Calculated properties

Q: What does HSE06+BSE give for AlNbO4 [C2/c]?
A: The binding energy of the lowest direct exciton is 0.496 eV, the energy of the lowest bright exciton is 4.081 eV and the refractive index at 589 nm with excitons is 2.410.

Q: What does HSE06+BSE give for HfZrO4 [Cmmm, orthorhombic] (sheared by +1.5% between the [100] and [001] axes)?
A: The binding energy of the lowest direct exciton is 0.448 eV and the refractive index at 589 nm with excitons is 2.213.

In experiments on CaWO4 (I41/a), the refractive index is 1.94 (at 420 nm).
Task: estimate the HSE06+BSE result for CaWO4 [I41/a].
Answer: binding energy of the lowest direct exciton 1.476 eV, energy of the lowest bright exciton 4.681 eV and refractive index at 589 nm with excitons 2.030

In the lab, unstrained CaMoO4 (powellite, tetragonal, I41/a) shows a refractive index of 1.974 (at 589 nm).
Q: What does HSE06+BSE give for scheelite-type CaMoO4 [I41/a, tetragonal] (+3% [110] uniaxial strain)?
A: The binding energy of the lowest direct exciton is 1.405 eV, the energy of the lowest bright exciton is 3.944 eV and the refractive index at 589 nm with excitons is 2.072.

Experiment gives unstrained MgGeO3 (phase not stated) a refractive index of 1.741 (at 589 nm, least principal value).
Q: What does HSE06+BSE give for MgGeO3 [P21/m, monoclinic] (+3.6% isotropic strain within the (001) plane)?
A: The binding energy of the lowest direct exciton is 0.851 eV, the energy of the lowest bright exciton is 4.141 eV and the refractive index at 589 nm with excitons is 1.771.

When unstrained BN (hBN, P63/mmc) is measured, the exciton binding energy is 149 meV (single crystal, optical absorption and cathodoluminescence). When unstrained BN (phase not stated) is measured, the refractive index is 2.117 (at 589 nm, 4-coordinate polymorph).
Q: What does HSE06+BSE give for rhombohedral BN (+0.75% isotropic strain within the (0001) plane)?
A: The binding energy of the lowest direct exciton is 0.828 eV, the energy of the lowest bright exciton is 5.143 eV and the refractive index at 589 nm with excitons is 2.215.

Experimentally, Sc2Si2O7 (C2/m) has a refractive index of 1.756 (thortveitite, single crystal, at 589 nm, least principal value).
Q: What does HSE06+BSE give for thortveitite (Sc2Si2O7) [C2/m]?
A: The binding energy of the lowest direct exciton is 1.147 eV, the energy of the lowest bright exciton is 5.819 eV and the refractive index at 589 nm with excitons is 1.877.

Measurements on unstrained PbGe4O9 (otjisumeite) find a refractive index of 1.943 (single crystal, at 589 nm, greatest principal value).
Q: What does G0W0+BSE give for gamma-PbGe4O9 (under uniaxial strain of +3.6% in the [100] direction, other dimensions fixed)?
A: The binding energy of the lowest direct exciton is 0.810 eV, the energy of the lowest bright exciton is 4.573 eV and the refractive index at 589 nm with excitons is 2.040.

When GaPO4 (cristobalite type) is measured, the refractive index is 1.56 (at 589 nm).
Q: What does HSE06+BSE give for GaPO4 [C2221, orthorhombic]?
A: The binding energy of the lowest direct exciton is 1.143 eV and the refractive index at 589 nm with excitons is 1.642.

Q: What does G0W0+BSE give for H2Mg2O3 [P-3m1, trigonal]?
A: The binding energy of the lowest direct exciton is 0.726 eV, the energy of the lowest bright exciton is 6.214 eV and the refractive index at 589 nm with excitons is 1.611.

Task: estimate the HSE06+BSE result for La2S2Se [R-3m, rhombohedral] (remark: doubtful).
Answer: binding energy of the lowest direct exciton 0.488 eV, energy of the lowest bright exciton 3.264 eV and refractive index at 589 nm with excitons 2.643

Q: What does G0W0+BSE give for MgAl2TiO6 [R3] (-3.6% uniaxial strain along [0001])?
A: The binding energy of the lowest direct exciton is 1.097 eV, the energy of the lowest bright exciton is 5.305 eV and the refractive index at 589 nm with excitons is 1.958.

Q: What does HSE06+BSE give for PbB2O4 [Cccm, orthorhombic]?
A: The binding energy of the lowest direct exciton is 0.591 eV, the reflectance at 589 nm is 13.66 % and the refractive index at 589 nm is 2.172.

As measured, Na2CO3 (C2/m) has a refractive index of 1.535 (powder).
Task: estimate the G0W0+BSE result for Na2CO3 [P63/mmc].
Answer: binding energy of the lowest direct exciton 1.912 eV and refractive index at 589 nm with excitons 1.562